Calculated properties

* PrBr3 (P63/m): r2SCAN+rVV10 cell volume V 242.2 Å³, number of atoms in the cell 8, volume per atom 30.27 Å³
* WMnNiAl (F4̄3m): DFT (PBEsol) cell volume V (16 atoms) 199.7 Å³
* La₂Tm₃Ru₂ (I4/mmm): r2SCAN meta-GGA unit-cell volume 356.4 Å³, number of formula units Z 2
* CoNi₂B₃ (Cmcm): r2SCAN meta-GGA volume of the conventional unit cell (Z = 4) 187.9 Å³